CuGa2AsSe2 (space group I-4m2) by r²SCAN -> pressure derivative of the highest mode frequency 4.3 cm-1/GPa, −d ln ω_max/d ln V 1.12, minimum mode Grüneisen parameter γ_min (ω ≥ 50 cm-1) -0.6, bulk modulus 70 GPa